YbHBr (space group P4/nmm); r2SCAN meta-GGA; unit-cell volume (Z = 2) 118.3 Å³; volume per atom 19.71 Å³